Calculated properties

| crystal | theory | shortest interatomic distance across the interface [Å] | interface dipole Δ [eV] |
|---|---|---|---|
| Au(110)/LiO(10-10) junction | r2SCAN+rVV10 | 2.59 | 1.63 |